| formula | symmetry | system | theory | remark | result |
|---|---|---|---|---|---|
| MgY2O4 | Imma, no. 74 | - | BEEF-vdW | - | atomic volume 14.4 Å^3/atom |
| orthorhombic Te2SO7(010) grown on cubic NaF(100) | - | - | r2SCAN+rVV10 | - | ideal work of separation 0.118 J/m^2; shortest distance across the interface 2.36 Å; interfacial dipole shift -0.225 eV |
| spinel Lu2MgS4 | - | H_{i} | r2SCAN+rVV10, against HSE06's band edges | - | deepest defect transition level, from the nearer of the VBM and CBM 0.88 eV; donor CTL below the CB minimum 0.88 eV; acceptor ionization energy ΔEA from the valence band edge 1.99 eV |
| SrMnPtO6 | P312, no. 149 | - | DFT-r2SCAN | - | electron effective mass in the ab plane 2.0 m_e |
| YV2Ga2 | I4/mmm, no. 139 | at 5 GPa | DFT-HSE06 | - | D(E) averaged from about 0.2 eV below to about 0.2 eV above EF 0.695 states/eV per atom |
| Mg2RhIn | P63/mmc, no. 194 | - | DFT-r2SCAN | - | C11 143 GPa; C12 97.3 GPa; C13 41.1 GPa; C33 125 GPa; C44 18.5 GPa |
| Nd2(C2O4)3·6H2O | P-1, no. 2 | - | DFT-HSE06 | 4f levels left out | calculated smallest direct gap 5.06 eV |
| BaWPO6 | P312, no. 149 | - | DFT-r2SCAN | - | calculated density 5.999 g/cm3; mean NN distance 1.863 Å; length of lattice vector a 5.026 Å; lattice parameter c 5.670 Å; W-site bond length averaged over the 6 nearest neighbours 1.966 Å |
| CdZnGe2Sb4 | I-4 | - | AM05 | - | calculated energy gap 0.00 eV |
| Sr4Ir | Cmce | - | r2SCAN+rVV10 | - | bulk modulus B 17 GPa |
| TaNbCSe2 | C2/m, no. 12 | - | HSE06+D3(BJ) | - | atomic volume 16.2 Å^3/atom |
| Mg2SnGeP4 | I-4, no. 82 | - | DFT-r2SCAN | - | mean net atomic charge of Mg from Bader analysis 1.62 e; mean net atomic charge of Sn from Bader analysis 1.03 e; mean net atomic charge of Ge from Bader analysis 0.80 e; mean net atomic charge of P from Bader analysis -1.27 e |